Simulation summary

DFT (PBEsol) run on Ca2 Nd2 O1 Sn2 (space group I4/mmm) finished: V/N = 27 Å³/atom
r2SCAN meta-GGA run on O1 Pd32 (space group P-43m), spin polarisation off finished: calculated energy gap = 0.0 eV
r²SCAN+rVV10 run on B1 La1 N2 (space group P-1) finished: crystal density = 5.85 g cm⁻³, energy relative to competing phases = -13 meV per atom, atomization energy per atom = 6.65 eV/atom
r²SCANh run on cubic CoSe2 (space group Pa-3) finished: μ_spin(Co) = 1.27 μB
HSE06 with spin–orbit coupling run on NbFeSb (space group F-43m), electrons finished: thermoelectric power (TEP) at 300 K with doping of 1e+18 per cubic centimetre = -454 μV/K, thermoelectric power (TEP) at 300 K with doping of 1e+19 per cubic centimetre = -261 μV/K, thermoelectric power (TEP) at 300 K with doping of 1e+20 per cubic centimetre = -99 μV/K, thermoelectric power (TEP) at 300 K with doping of 1e+21 per cubic centimetre = -20 μV/K
r2SCAN meta-GGA run on In1 Mg4 Sn4 (space group I4/m) finished: bandwidth of hyperbolic dispersion = 0.00 eV, mean interband ε″ (800–2500 nm) = 81
r2SCAN meta-GGA run on Au5 Sb1 Sn4 (space group R-3m) finished: V/N = 23 Å³/atom
r2SCAN meta-GGA run on Co1 H4 Y1 (space group Cmcm) finished: electron DOS mass mde = 1.3 m₀, Nc at 300 K = 3.6e+19 cm^-3, splitting between the lowest CB and the next like-spin CB = 0.31 eV, hole effective mass = 0.31 m₀, density of states effective mass of holes = 0.31 m₀, effective density of states for holes at T = 300 K = 4.4e+18 cm^-3
r2SCAN meta-GGA run on Ta1 Ti4 Zn3 (space group P4/mmm) finished: ρ × λ (worst axis) = 39.6 ×10⁻¹⁶ Ω m²
r2SCAN meta-GGA run on Ir1 Ni1 Zn1 (space group C2/m) finished: CIE 1976 lightness = 83, a* value = 0.00, CIE b* = 6, C* (CIELAB color) = 6
r2SCAN meta-GGA run on Al1 Au1 Pd1 Zr1 (space group P6_3mc) finished: N_4d(EF) of Zr in states/(eV·Zr atom) = 1.22, N_4d(EF) of Pd in states/(eV·Pd atom) = 0.38, N_5d(EF) of Au in states/(eV·Au atom) = 0.19, N_3p(EF) of Al in states/(eV·Al atom) = 0.57
B3PW91 run on tetragonal BiFeO3, +1.2% axial strain in the [110] direction finished: magnetization M = 0.0 μB per atom [observed: BiFeO3 (perovskite): saturation moment per atom = 0.01 μB (in a saturating field, 5 K, weak ferromagnetism of canted antiferromagnet, epitaxial film, SQUID magnetometry)]
r²SCAN+D3(BJ) run on O2 Te1 (space group Aea2) finished: density of states within about 0.2 eV of the Fermi energy = 0.030 states/eV per atom
r²SCAN+U, for its lowest face run on Ba1 Cu3 O4 (space group Cmmm) finished: surface energy = 0.58 J/m2, surface ionization energy = 2.55 eV
r²SCAN+rVV10 with HSE06 band edges run on hafnium oxide (100) [P4_2/nmc]/hafnium silicate (101) [I4_1/amd] finished: VBO (HfO2 relative to HfSiO4) = 0.337 eV, CBO (HfO2 relative to HfSiO4) = -0.649 eV
r2SCAN meta-GGA run on Al1 Li1 S2 (space group Pna2_1) finished: number of 3p electrons per aluminum atom in filled states = 1.6, number of 3p electrons per sulfur atom in filled states = 5.0, band center ε_3p − E_VBM of occupied S states = -1.52 eV
WC run on Al1 Hg3 La1 (space group I4mm) finished: density of states within about 0.2 eV of the Fermi energy = 0.424 states/eV per atom
r2SCAN meta-GGA run on C4 N1 Ti3 W2 (space group R-3m) finished: enthalpy of formation = -0.9 eV/atom
DFT (PBEsol) run on chalcopyrite MgSiAs2 finished: min. optical phonon freq. at Γ (imag. as negative) = 71.01 cm-1, lattice thermal conductivity at 300 K, averaged over x, y and z = 11.68 W/(m·K), in-plane (⊥ c) lattice thermal conductivity at 300 K = 11.94 W/(m·K), lattice thermal conductivity in the c direction at 300 K = 11.17 W/(m·K), Tr(κL)/3 at 300 K with zero isotopic mass variance = 11.80 W/(m·K)
HSE06 with spin–orbit coupling run on Ga0.625Al0.375As/Al0.5625Ga0.4375As0.6875P0.3125 heterojunction on a (001) GaAs substrate finished: CBO (Al0.5625Ga0.4375As0.6875P0.3125 relative to Ga0.625Al0.375As) = -0.133 eV, VBO (Ga0.625Al0.375As relative to Al0.5625Ga0.4375As0.6875P0.3125) = 0.211 eV, calculated Eg(Al0.375Ga0.625As) = 1.812 eV, calculated Eg(Al0.5625Ga0.4375As0.6875P0.3125) = 1.890 eV
r²SCAN+rVV10 with HSE06 band edges run on radium(100) [Im-3m] contact on CaZnF4(001) [I4_1/a] (remark: this method failed a lab check: a barrier's change between two metals on one substrate) finished: n-type Schottky barrier height = 0.62 eV, p-type Schottky barrier height = 7.20 eV
evGW0@r²SCAN run on Ga1 Na1 S2 (space group P-3m1), in the NaInS2 lattice finished: calculated energy gap = 2.8 eV
r2SCAN meta-GGA run on Mn1 S2 Se2 V2 (space group C2/m) finished: energy above the convex hull = 37 meV per atom, atomization energy per atom = 4.43 eV/atom, crystal density = 4.85 g cm⁻³
DFT (PBEsol) run on Ge2 Hf1 (space group Cmcm), (1 0 0) face, 7.6 Å slab finished: surface energy σ = 1.8 J/m2